Computed values

Compound; Space group; Method; Remark; Result
Y3Ca4S8; C2/m, #12; r²SCAN; -; second-order elastic constant C46 -0.1 GPa
A15 PtCr3; Pm-3n, #223; WC; -; density of states within about 0.2 eV of the Fermi energy 1.494 states/eV per atom
amorphous C52Si25H23 at 2.574 g/cm³; -; r²SCAN+rVV10; a learned potential made the glass; "harmonic c_V at 500 K 1.20 J/g·K; harmonic c_V at 600 K 1.32 J/g·K"
V4MgCaO10; Amm2, #38; HSE; -; "volumetric mass density 3.306 g cm⁻³; mean nearest-neighbor separation 1.803 Å; a-axis length 11.14 Å; length of lattice vector b 3.687 Å; cell length c 10.47 Å; mean nearest-neighbour (NN) distance of magnesium for a coordination number of 6 2.162 Å"